First-principles data

* SrBeI4 (strontium beryllium iodide) in Pnma, orthorhombic: r2SCAN magnetic moment 0.00 μB/formula unit
* Mg4NiO5 (magnesium nickel oxide) in C2/m, monoclinic: r2SCAN magnetic moment 2.0 μB/formula unit